Crystal  Symmetry  Functional  Mean plasma frequency [eV]
B2 TaRu  Pm-3m  r²SCAN, from the Fermi surface  6.41